Task: estimate the DFT-PBE result for Nb2MoB6 (R-3m).
Answer: volume of the conventional unit cell (hexagonal axes) 245.9 Å³, number of formula units Z 3 and volume per atom 9.108 Å³

Task: estimate the DFT (LDA) result for SnSeTe (P3m1).
Answer: volume of the conventional unit cell (3 atoms) 78.31 Å³

Task: estimate the DFT-r2SCAN result for Cd2MgZnSTe3 (Cm).
Answer: volume of the conventional unit cell 977.4 Å³ and number of formula units Z 4

Task: estimate the DFT-PBEsol result for Lu4SbSe3 (I4/mmm).
Answer: volume of the conventional unit cell (16 atoms) 366.3 Å³ and volume per atom 22.89 Å³

Task: estimate the MACE-MPA-0+D3(BJ) (machine-learned potential) result for wurtzite GaP (P63mc).
Answer: volume of the conventional unit cell (4 atoms) 81.36 Å³

Task: estimate the DFT-HSE06 result for NbRu2Mo3 (Amm2).
Answer: volume of the conventional unit cell 182.0 Å³ and number of atoms in the cell 12

Q: What does SG4 give for K2LiIrCl6 (I4/m)?
A: The volume of the conventional unit cell is 462.6 Å³ and the number of formula units Z is 2.

Task: estimate the r2SCAN+rVV10 result for demicheleite-(Cl) (BiSCl).
Answer: volume of the conventional unit cell (12 atoms) 308.6 Å³

Q: What does PET-OMat-S (machine-learned potential) give for V3AlC2 (P63/mmc)?
A: The volume of the conventional unit cell (Z = 2) is 133.0 Å³ and the volume per atom is 11.08 Å³.

Q: What does optB88-vdW give for LaNi2Sn (R-3m)?
A: The volume of the conventional unit cell (hexagonal axes) is 243.0 Å³ and the number of formula units Z is 3.

Task: estimate the DFT-r2SCAN result for NaBiSn2S4 (Fmm2).
Answer: volume of the conventional unit cell (Z = 4) 789.1 Å³

Q: What does TM give for HgYOSe (C2) (remark: doubtful)?
A: The volume of the conventional unit cell (16 atoms) is 328.0 Å³ and the volume per atom is 20.50 Å³.